First-principles data

Formula & Symmetry & System & Functional & Result \\
\hline
As2S2.625O0.375 & P21/c & random-alloy phase & r²SCAN+rVV10 & average As–S bond length 2.27 Å; average As–O bond length 1.81 Å \\
V3.833Nb1.167Se4 & I4/m & random-alloy phase & r²SCAN & average NN distance d(Nb–Nb) 2.75 Å; average Nb–V bond length 2.75 Å; average Nb–Se bond length 2.70 Å; average NN distance d(V–V) 2.78 Å; average V–Se bond length 2.63 Å \\
Cr0.062Zn0.938O & P63mc & random-alloy phase & r²SCAN & average Zn–O bond length 1.98 Å; average Cr–O bond length 1.97 Å \\
BaW0.1Mo0.9O4 & I41/a & random-alloy phase & r²SCAN & average Mo–O bond length 1.77 Å; average W–O bond length 1.78 Å \\
Nb1.5Ti0.5GaC & P63/mmc & random-alloy phase & r²SCAN & average Ti–C bond length 2.13 Å; average Nb–C bond length 2.18 Å \\
Mo0.619W0.381S2 & P63/mmc & random-alloy phase & r²SCAN+rVV10 & average W–S bond length 2.40 Å; average Mo–S bond length 2.41 Å \\
Ta0.5Cr0.5 & Im-3m & random alloy & r²SCAN & average NN distance d(Ta–Ta) 2.78 Å; average Ta–Cr bond length 2.71 Å; average NN distance d(Cr–Cr) 2.68 Å \\
Y0.5Gd0.5VO4 & I41/amd & random-alloy phase & r²SCAN & average Gd–O bond length 2.40 Å; average Y–O bond length 2.38 Å \\
CuAl0.125Ga0.875S2 & I-42d & random alloy & r²SCAN & average Al–S bond length 2.27 Å; average Ga–S bond length 2.29 Å \\
Cr0.375Zr0.625O2 & P21/c & random-alloy phase & r²SCAN & average Zr–O bond length 2.14 Å; average Cr–O bond length 2.02 Å \\